Computed values

PBE0 run on monoclinic Al₂F₇Rb (P2/m, #10) finished: unit cell volume (Z = 1) = 148.7 Å³